Within DFT (r2SCAN), Au₃Cu₈Hf [R3m] is found to have a calculated band gap in the presence of spin-orbit coupling of 0.00 eV.
Within r2SCAN+rVV10, NbAgO₃ [Pbcm] is found to have an elastic shear modulus of 51 GPa and a Young's modulus of 137 GPa.
Within DFT-PBEsol, Fe₂NbMg [Fm3̄m] is found to have a magnetic moment per atom of 0.18 μB/atom.
Mn₄H₁₇P₉O₂₃ [P1] was studied in r2SCAN+U+rVV10, where its elastic shear modulus equals 7 GPa and its Young's modulus equals 18 GPa.
Within AM05, InGa2Sb3As6 [P3m1] (on the lattice of InGa2Al3As6) is found to have a calculated electronic band gap of 0.00 eV.
Y₄Sb₂AsTe [P2/m] was studied in r2SCAN+rVV10, where its bulk modulus B equals 71 GPa.
Within r2SCAN+rVV10 shifted to the HSE06 gap, CeTl₃Cl₇ [Cm] is found to have a refractive index at 589 nm in a direction 26° from the a axis of 2.57, a n (E ∥ b, λ = 589 nm) of 2.90 and a n at 589 nm along the indicatrix axis 46° from the crystallographic c axis of 3.16.
Ca₅SbP₂ [I4/mcm] was studied in r2SCAN+rVV10, where its number of electrons per f.u. not assigned to any atom equals 0.42.
Within r2SCAN+rVV10 shifted to the HSE06 gap, IrBiF₈ [P2₁/m] is found to have a static refractive index n(0) of 1.77, a high-frequency dielectric constant of 3.15, an index of refraction at 589 nm of 1.84, a long-wavelength refractive-index anisotropy of 0.079, a birefringence at 589 nm of 0.104 and an optical absorption edge at 1 μm⁻¹ (direct transitions only) of 2.52 eV.
Within DFT (r2SCAN), a Mg–Se defect pair (Mg_Ga–Se_As) in zinc-blende GaAs is found to have a lowest energy found at a separation of 4.7 Å relative to the nearest-neighbor pair (charge state 0) of 0.44 eV.
C₆H₁₂CuN₄OS₂ [Cc] was studied in r2SCAN+rVV10, where its size of the O NMR quadrupolar coupling CQ equals 10.7 MHz and its highest O NQR frequency equals 2.91 MHz.
Within r2SCAN shifted to the HSE06 gap, RhO₂H [Pmn2₁] is found to have a refractive index along the a axis at 589 nm of 2.75, a n (E ∥ b, λ = 589 nm) of 2.82 and a n (E ∥ c, λ = 589 nm) of 2.94.
MnMg₂B₆ [Pbam] was studied in DFT (r2SCAN), where its volume scaling exponent of the magnetic moment equals 1.42 and its bulk modulus equals 173 GPa.
Within DFT (r2SCAN), Ca₁₀Ge₆F [I4̄2m] (remark: metallic, and in good metals electrons carry most of the heat) is found to have a Pugh's ductility index (B/G) of 1.67, a compressional wave velocity of 4.93 km s⁻¹, a shear-wave speed cs of 2.84 km s⁻¹, a mean sound velocity vm of 3.16 km s⁻¹, a T_Debye of 319 K and a minimum phonon thermal conductivity of 0.68 W/(m·K).
BiPdSr [I4₁md] was studied in r2SCAN+rVV10, where its bulk resistivity times mean free path along the axis where the product is largest equals 31.1 ×10⁻¹⁶ Ω m².
Within DFT (r2SCAN), trogtalite (CoSe₂) is found to have a direction-averaged coefficient of linear thermal expansion (CLTE) at room temperature of 12.8 10⁻⁶/K, a mean coefficient of linear thermal expansion from 300 to 1000 K of 13.3 10⁻⁶/K, a fully quasi-harmonic thermal expansion coefficient at room temperature of 13.6 10⁻⁶/K, an electronic contribution to the CTE of -0.1 10⁻⁶/K, an average Gruneisen parameter at room temperature of 1.49 and a thermal pressure coefficient at room temperature of 3.4 MPa/K.